DFT results

monoclinic intermetallic Ni2GaSn (No. 4) was studied in r²SCAN+rVV10, where its total magnetic moment equals 0.00 μB/formula unit.